Computed values

Formula & Symmetry & Theory & Mean hole effective mass m$_h$* [m_e] \\
\hline
Sn$_3$WO$_6$ & C2/c & r²SCAN+rVV10, averaged at 300 K & 4.44 \\